When tetragonal TaCo4Al5 (space group P4/mmm, No. 123) ((001)-plane biaxial strain: -0.5%) is calculated with PBEsol+DMFT, the electronic specific heat coefficient is 11.15 mJ/(mol K²).
When the (100) surface of tetragonal TiMnSb (space group P4/nmm, No. 129) (4.1 Å slab) is calculated with PBEsol+DMFT, the electronic specific heat coefficient is 17.085 mJ/(mol K²).
We ran PBEsol+DMFT on tetragonal NbRu2Al (space group P4/mmm, No. 123) and found that its electronic specific heat coefficient is 1.672 mJ/(mol K²).
When trigonal MoSiO2 (space group P3m1, No. 156) (P = 4 GPa) is calculated with PBEsol+DMFT, the electronic specific heat coefficient is 3.192 mJ/(mol K²).
We ran PBEsol+DMFT on orthorhombic Y2CoRu3P4 (space group C222, No. 21) ((001)-plane biaxial strain: +2%, cell clamped out of plane) and found that its electronic specific heat coefficient is 23.05 mJ/(mol K²).
We ran PBEsol+DMFT on the (10-10) surface of Ni5Al (space group P-62m) (7.4 Å film) and found that its electronic specific heat coefficient is 83.28 mJ/(mol K²).
We ran PBEsol+DMFT on orthorhombic WCo5 (space group Cmmm, No. 65) and found that its electronic specific heat coefficient is 34.134 mJ/(mol K²).
When hexagonal ZrNi2Ge (space group P6_3/mmc, No. 194) ((0001)-plane biaxial strain: +1.6%) is calculated with PBEsol+DMFT, the electronic specific heat coefficient is 9.228 mJ/(mol K²).
We ran PBEsol+DMFT on tetragonal CaScRh2 (space group P4/mmm, No. 123) and found that its electronic specific heat coefficient is 2.944 mJ/(mol K²).
We ran PBEsol+DMFT on tetragonal Y2CoPt3Si4 (space group P-4m2, No. 115) and found that its electronic specific heat coefficient is 21.56 mJ/(mol K²).
We ran PBEsol+DMFT on Ti2PSb (space group P63/mmc) and found that its electronic specific heat coefficient is 4.356 mJ/(mol K²).
When the (0001) surface of rhombohedral Y4RuIr2 (space group R-3m, No. 166) (15.5 Å slab) is calculated with PBEsol+DMFT, the electronic specific heat coefficient is 10.801 mJ/(mol K²).
When monoclinic Ti2Cr2C3 (space group C2/m, No. 12) is calculated with PBEsol+DMFT, the electronic specific heat coefficient is 15.820 mJ/(mol K²).
We ran PBEsol+DMFT on orthorhombic CoNi5 (space group Cmmm, No. 65) and found that its electronic specific heat coefficient is 144.66 mJ/(mol K²).
When rhombohedral Pd3TeSe5 (space group R3, No. 146) (at the lattice parameters of Pt3TeSe5) is calculated with PBEsol+DMFT, the electronic specific heat coefficient is 8.910 mJ/(mol K²).
We ran PBEsol+DMFT on hexagonal VWN2 (space group P-62m, No. 189) and found that its electronic specific heat coefficient is 5.836 mJ/(mol K²).
When CsCl-type RhAl is calculated with PBEsol+DMFT, the electronic specific heat coefficient is 1.184 mJ/(mol K²).
We ran PBEsol+DMFT on hexagonal Cr4AuGeC2 (space group P-6m2, No. 187) and found that its electronic specific heat coefficient is 23.592 mJ/(mol K²).
We ran PBEsol+DMFT on the (100) surface of tetragonal AgCuTeO (space group P4/nmm, No. 129) (11.3 Å slab) and found that its electronic specific heat coefficient is 5.944 mJ/(mol K²).
When SrFe2S6 (space group P-31m) is calculated with PBEsol+DMFT, the electronic specific heat coefficient is 15.714 mJ/(mol K²).
When orthorhombic Ti6Co5Ir (space group Immm, No. 71) (uniaxial strain ε = -2% along [010]) is calculated with PBEsol+DMFT, the electronic specific heat coefficient is 53.96 mJ/(mol K²).
When trigonal Ta3ZrVN5 (space group P3m1, No. 156) (at the lattice parameters of Ta3NbVN5) is calculated with PBEsol+DMFT, the electronic specific heat coefficient is 5.79 mJ/(mol K²).
We ran PBEsol+DMFT on Ti4Mo3 (space group Cm) (+1% biaxial strain in the (010) plane) and found that its electronic specific heat coefficient is 23.429 mJ/(mol K²).
When hexagonal Y3Rh2ZnIn3 (space group P-62m, No. 189) is calculated with PBEsol+DMFT, the electronic specific heat coefficient is 11.790 mJ/(mol K²).